r²SCAN+rVV10 run on La₂OYZr (P4/mmm) finished: mean Bader charge (La) = 0.67 e, mean Bader charge (Y) = 1.14 e, mean Bader charge (Zr) = -0.99 e, mean Bader charge (O) = -1.49 e
r2SCAN meta-GGA run on Al₂CaS₄ (Cccm) finished: mean Bader basin volume (Ca) = 14.5 Å³, mean Bader basin volume (Al) = 5.0 Å³, mean Bader basin volume (S) = 32.0 Å³